DFT results

nickel rhodium arsenide (NiRhAs) (space group Pnma) by r2SCAN meta-GGA → unscreened intraband plasma energy 2.88 eV, smallest eigenvalue of the unscreened plasma frequency tensor 2.70 eV, lowest plasmon excitation energy 22.42 eV, opaque-surface solar absorptance α$_{sol}$ 46 %, luminous transmittance T$_{lum}$ for a 10 nm thin film 23 %, spectral extent of optical hyperbolicity 0.00 eV
intermetallic RhIr$_2$Zn$_3$Ga$_3$ (space group P$\bar{6}$2m) by r2SCAN meta-GGA → unscreened intraband plasma energy 5.55 eV, smallest eigenvalue of the unscreened plasma frequency tensor 3.93 eV, lowest plasmon excitation energy 17.87 eV, −Re(ε)/Im(ε) at a wavelength of 633 nm 0.14, opaque-surface solar absorptance α$_{sol}$ 38 %, luminous transmittance T$_{lum}$ for a 10 nm thin film 32 %
BaIn2GaGe (space group Imm2) by r2SCAN meta-GGA → unscreened intraband plasma energy 4.24 eV, smallest eigenvalue of the unscreened plasma frequency tensor 1.72 eV, lowest plasmon excitation energy 11.33 eV, −Re(ε)/Im(ε) at a wavelength of 633 nm 0.00, opaque-surface solar absorptance α$_{sol}$ 38 %, luminous transmittance T$_{lum}$ for a 10 nm thin film 17 %
intermetallic Mg$_6$Pd$_7$Al$_{16}$ (space group Fm$\bar{3}$m) by r2SCAN meta-GGA → unscreened intraband plasma energy 3.34 eV, lowest plasmon excitation energy 15.77 eV, −Re(ε)/Im(ε) at a wavelength of 633 nm 0.48, opaque-surface solar absorptance α$_{sol}$ 34 %, luminous transmittance T$_{lum}$ for a 10 nm thin film 21 %, mean imaginary part of the interband dielectric function from 800 to 2500 nm 49